| Formula | Symmetry | Method | Result |
|---|---|---|---|
| monoclinic LaHfZr4GeNbO16 | P2_1 | DFT-r2SCAN | ΔEf -3.38 eV/atom |
| strontium fluorapatite (Sr5(PO4)3F) | - | DFT-r2SCAN | stiffness coefficient c11 138 GPa; stiffness coefficient c12 53.6 GPa; stiffness coefficient c13 52.2 GPa; stiffness coefficient c33 161 GPa; stiffness coefficient c44 40.1 GPa |